crystal & space group & functional & result \\
\hline
aluminum tin nitride AlSnN & Pmn21, No. 31 & r2SCAN+rVV10 & volume of the conventional unit cell (Z = 6) 284.4 Å³ \\
sphalerite (ZnS) & - & TPSS & volume of the conventional unit cell 159.5 Å³; number of atoms in the cell 8; volume per atom 19.93 Å³ \\
chromium titanium oxide CrTiO4 & Cc, No. 9 & HSE06 & volume of the conventional unit cell 465.1 Å³; number of formula units Z 8 \\
cesium gadolinium chloride Cs3GdCl6 & P21/c, No. 14 & PBE & volume of the conventional unit cell 807.6 Å³; number of formula units Z 2 \\
zinc-blende InP & F-43m & PET-MAD-S 1.6 (machine-learned potential) & volume of the conventional unit cell (Z = 4) 205.8 Å³ \\
sodium ruthenium lead oxide NaRuPb2O6 & P21/c, No. 14 & SevenNet-l3i5 (machine-learned potential) & volume of the conventional unit cell (Z = 2) 284.3 Å³ \\
nickel copper telluride Ni2CuTe6 & C2/m, No. 12 & HSE06+D3(BJ) & volume of the conventional unit cell 381.0 Å³; number of formula units Z 2; volume per atom 21.17 Å³ \\
scandium molybdenum tin nitride Sc3MoSn2N2 & P3m1, No. 156 & PBEsol & volume of the conventional unit cell (8 atoms) 126.4 Å³; volume per atom 15.80 Å³ \\
titanium iron germanide TiFe6Ge6 & P6/mmm, No. 191 & PBE & volume of the conventional unit cell (13 atoms) 176.0 Å³ \\
C8H14CaCl2N6O4 & P-1, No. 2 & r2SCAN+rVV10 & volume of the conventional unit cell 746.9 Å³; number of atoms in the cell 70 \\
zirconium tantalum silicide ZrTaSi2 & Pmmm, No. 47 & PET-MAD-S 1.6 (machine-learned potential) & volume of the conventional unit cell 67.55 Å³; number of atoms in the cell 4; volume per atom 16.89 Å³ \\
anatase HfO2 & - & PBE & volume of the conventional unit cell 172.4 Å³; number of atoms in the cell 12; volume per atom 14.37 Å³ \\